Within r²SCAN+U+rVV10, monoclinic MnICl3 (P2_1/c, no. 14) is found to have a Vzz(Mn) of 1.64 ×10²¹ V/m², a manganese electric field gradient (EFG) asymmetry parameter of 0.30, a magnitude of e²qQ/h at the Mn site of 13.0 MHz, a Mn NQR frequency ν_NQR (highest line) of 3.85 MHz, a Vzz(I) of 123 ×10²¹ V/m² and an iodine electric field gradient (EFG) asymmetry parameter of 0.26.
The (001) surface of Ba4Zr3O10 (I4/mmm) (ending in O over Ba) was studied in r²SCAN, where its change in distance of the outermost O atoms from the slab midplane on relaxation equals -0.03 angstrom.
Within r²SCAN, half-Heusler ZrCoSb (F-43m) is found to have a mean atomic volume of 19 Å^3/atom.
CeOsGe3 (I4mm) was studied in r²SCAN, where its density of states at the Fermi energy equals 0.56 per eV per atom.
A vacant As site (VAs) in rhombohedral AlZnAsSe (R3m, no. 160) was studied in r²SCAN with HSE06 band edges (remark: further charges may be stable), where its ZPL energy for electron capture by the 0 charge state equals 1.23 eV and its reorganisation energy λ for electron capture by a centre of charge 0 equals 0.91 eV.
Within r²SCAN, trigonal Be8Ru3Ti (P3m1, no. 156) is found to have a ħω_p of 3.19 eV, an rms band velocity at the Fermi level of 3.10 ×10⁵ m/s, an interconnect figure of merit ρλ of 15.6 ×10⁻¹⁶ Ω m², a lowest plasma frequency ωp of 2.39 eV, a largest principal plasma frequency of 3.53 eV and a best-axis ρλ of 12.9 ×10⁻¹⁶ Ω m².
tetragonal InLa5Se8 (I-4, no. 82) was studied in r²SCAN and r²SCAN+rVV10 (remark: signs depend on the cell's orientation), where its Pockels tensor component r63 equals -0.92 pm/V, its Pockels tensor component r41 equals -0.62 pm/V, its Pockels tensor component r51 equals -0.56 pm/V and its Pockels tensor component r13 equals 0.00 pm/V.
monoclinic ordered FeSe1.5S0.5 (Pm, no. 6) was studied in r²SCAN, where its elastic stiffness C46 equals -0.9 GPa.